Task: estimate the RPBE result for PtCoB2 [I-4m2, no. 119].
Answer: volume of the conventional unit cell 153.2 Å³ and number of formula units Z 4

Q: What does optB88-vdW give for Hf2Pd [I4/mmm]?
A: The volume of the conventional unit cell (Z = 2) is 116.8 Å³.

Task: estimate the rev-vdW-DF2 result for Ca2MnBr6 [R-3, no. 148].
Answer: volume of the conventional unit cell (hexagonal axes, 27 atoms) 814.3 Å³

Q: What does r2SCAN+D3(BJ) give for C5H5NTe3 [P-1, no. 2]?
A: The volume of the conventional unit cell is 416.6 Å³ and the number of atoms in the cell is 28.

Task: estimate the PBE result for ErRe2Fe10 [Immm, no. 71].
Answer: volume of the conventional unit cell 338.8 Å³ and number of atoms in the cell 26

Task: estimate the PBE+U result for Rb2Pd3CrO6 [R-3m, no. 166].
Answer: volume of the conventional unit cell (hexagonal axes, Z = 3) 636.5 Å³ and volume per atom 17.68 Å³

Q: What does PET-OMat-S (machine-learned potential) give for CsRbLiDyBr6 [Pmmm, no. 47]?
A: The volume of the conventional unit cell (Z = 1) is 353.3 Å³ and the volume per atom is 35.33 Å³.

Q: What does PBEsol give for AlScGaN3 [I4mm, no. 107]?
A: The volume of the conventional unit cell is 117.0 Å³, the number of atoms in the cell is 12 and the volume per atom is 9.747 Å³.